DFT results

## Cs2Sm2USe6 [C2/m]
r2SCAN+rVV10 results
cell volume V (Z = 2): 782.3 Å³
volume per atom: 35.56 Å³

## CoTi2S4 [C2/m]
r2SCAN meta-GGA results
volume of the conventional unit cell (14 atoms): 217.7 Å³

## Pt5CoCu4Bi2 [Cm]
DFT (PBEsol) results
unit-cell volume (Z = 2): 366.6 Å³

## niobium tetratelluride [P4/mcc]
DFT (PBE) results
cell volume (Z = 2): 312.0 Å³

## TaCrIr6 [P4/mmm]
SevenNet-l3i5 (machine-learned potential) results
unit-cell volume: 116.3 Å³
number of formula units Z: 1

## HfTa3Ni2 [P6/mmm]
r2SCAN meta-GGA results
volume of the conventional unit cell: 105.6 Å³
number of formula units Z: 1

## MgNiAl4 [Cmcm]
r2SCAN meta-GGA results
conventional cell volume (Z = 4): 389.5 Å³
volume per atom: 16.23 Å³

## BaAu3Ag2 [P6/mmm]
MACE-MPA-0 (machine-learned potential) results
cell volume (Z = 1): 138.1 Å³
volume per atom: 23.02 Å³

## AlInN2 [P-4m2]
optB88-vdW results
volume of the conventional unit cell: 53.07 Å³
number of formula units Z: 1

## Cd3HgSe4 [R-3m]
DFT (PBEsol) results
unit cell volume (hexagonal axes): 538.7 Å³
number of formula units Z: 3

## RuVO4 [Cmmm]
r2SCAN meta-GGA results
cell volume (Z = 2): 121.6 Å³

## Zr4MgGeC2 [P-6m2]
DFT (PBEsol) results
cell volume V: 139.3 Å³
number of formula units Z: 1